Calculated properties

* Cu₃PS₄ (space group Pmn2₁): HSE06 with spin-orbit coupling calculated Eg 2.25 eV